Computed values

With DFT (PBEsol), we obtain for STeZn₂ in P4̄m2, no. 115 (+1.5% (001) biaxial strain) a G_VRH of 27.47 GPa, a VRH Young's modulus of 71.33 GPa, an elastic stiffness constant C11 of 103.5 GPa, an elastic stiffness constant C12 of 27.95 GPa and an elastic stiffness constant C13 of 47.77 GPa.
With r2SCAN+rVV10, we obtain for AgErSe2 in R-3m an E_form of -1.38 eV/atom.
With PBE+U, we obtain for Fe₃O₄Zn in C2/c, no. 15 a D_calc of 5.82 g/cm³.
Calculations on Ge₈SSe₇ in Pm, no. 6 with rev-vdW-DF2 yield a conduction-band effective mass of 0.25 m_e.